Computed values

| formula | space group | case | theory | remark | result |
|---|---|---|---|---|---|
| rhombohedral GeBi2SeTe3 | R3m, #160 | - | vdW-DF2 | - | lowest q = 0 optical phonon frequency ν_opt (minus sign if imaginary) 24.52 cm-1 |
| HfZrAu2Ga2 | P-6m2 | (0001) surface, ending in Hf over Au and, on the other side, ending in Au over Ga | r2SCAN meta-GGA | - | γ_avg 1.74 J/m^2; directionally averaged mean tensile surface stress f -1.7 N/m |
| tetragonal WPd3In2 | P4/mmm, #123 | - | GGA-PBEsol | without LO-TO splitting | highest optical phonon frequency at Γ 181 cm-1 |
| trigonal SmInSnBr6 | P312, #149 | - | r²SCAN+rVV10 shifted to the HSE06 gap | 4f levels left out | direct-transition absorption onset at α = 1 × 10⁴ cm⁻¹ 3.58 eV; calculated absorption onset energy minus bandgap 0.16 eV; direct-transition absorption onset at α = 10 × 10⁴ cm⁻¹ 3.82 eV; linear absorption coefficient (direct transitions, 589 nm) 0.00 per μm; ideal solar cell efficiency for a 0.5 μm thick absorber with direct absorption only 0.9 % |
| monoclinic C10H14Cl2N10O | P2/c, #13 | - | r²SCAN+rVV10 | - | ΔEf -0.27 eV/atom |
| trigonal Pt3NiAl5 | P3m1, #156 | neutral nickel self-interstitial, 36-atom cell, μi = μi(pure element) | HSE06 hybrid DFT | doubtful: it includes the strain energy of another functional's geometry | formation energy E_f -1.32 eV |
| cubic Ag2Zn2F7 | Fd-3m, #227 | - | r2SCAN meta-GGA | - | saturation magnetization 0.084 T; spin polarization of the density of states at the Fermi level -100 % |
| Mo | - | - | PBEsol+DMFT | - | largest long-lived d-shell local moment in the paramagnetic state 0.055 Bohr magnetons; largest instantaneous d-electron local moment 1.749 Bohr magnetons; quasiparticle mass enhancement 1.100 |